First-principles data

Q: What does DFT (PBEsol) give for rhombohedral Ti₃VC₃N (R3m)?
A: The lowest q = 0 optical phonon frequency ν_opt (minus sign if imaginary) is 164.8 cm⁻¹, the ρab (phonon-limited, 300 K) is 28.36 μΩ·cm, the 300 K lattice-scattering resistivity along c is 28.00 μΩ·cm, the EPC constant λ is 0.491 and the 300 K electron mean free path is 4.845 nm.

Task: estimate the r2SCAN meta-GGA result for BaGe5 (Imma).
Answer: mean interband ε″ (800–2500 nm) 19